Simulation summary

r2SCAN meta-GGA gives CrMnNiGa [F-43m] a cell volume (Z = 4) of 204.8 Å³ and a volume per atom of 12.80 Å³. r2SCAN meta-GGA gives Cu4InGaAl2S8 [Amm2] a cell volume of 609.4 Å³ and a number of atoms in the cell of 32. non-SCC DFTB (tight binding) predicts that low cristobalite (silicon dioxide) has a cell volume of 162.2 Å³, a number of atoms in the cell of 12 and a volume per atom of 13.52 Å³. MS2 predicts that cubic perovskite BaNbO3 has a cell volume of 69.92 Å³ and a number of formula units Z of 1. r2SCAN+rVV10 gives KLaSe2 [No. 166] a cell volume (hexagonal axes, Z = 3) of 381.8 Å³. PET-MAD-S 1.6 (machine-learned potential) predicts that cubic perovskite cesium calcium chloride [No. 221] has a cell volume of 158.0 Å³, a number of formula units Z of 1 and a volume per atom of 31.60 Å³. r2SCAN+U predicts that HgVF4 [No. 12] has a cell volume (36 atoms) of 1074 Å³. DFT (PBE) gives Y6AlN7 [No. 12] a cell volume (Z = 2) of 392.6 Å³. r2SCAN meta-GGA predicts that Rb4PtAs2 [No. 166] has a cell volume (hexagonal axes, Z = 3) of 842.0 Å³. SevenNet-0 (machine-learned potential) predicts that SrP [No. 12] has a cell volume of 498.8 Å³, a number of formula units Z of 8 and a volume per atom of 31.17 Å³. r2SCAN+SOC predicts that Mg2Ir3Sb [No. 164] has a cell volume of 92.37 Å³ and a number of atoms in the cell of 6. DFT (PBEsol) predicts that In2Ga3Al2Sb7 [No. 160] has a cell volume (hexagonal axes, 42 atoms) of 1275 Å³ and a volume per atom of 30.35 Å³.